Calculated properties

When Pd5NiFe6 in Immm, no. 71 is calculated with r²SCAN, the magnetic moment per atom is 1.7 μ_B/atom.
When ZrNF in P21/c is calculated with r2SCAN shifted to the HSE06 gap, the lowest photon energy with direct absorption coefficient α_dir ≥ 1 μm⁻¹ is 3.76 eV, the theoretical blueshift of the absorption onset from the bandgap is 0.47 eV, the lowest photon energy with direct absorption coefficient α_dir ≥ 10 μm⁻¹ is 3.94 eV, the coefficient of direct absorption for 589 nm light is 0.00 per μm and the ideal solar cell efficiency η (thickness L = 0.5 μm, direct absorption) is 0.3 %.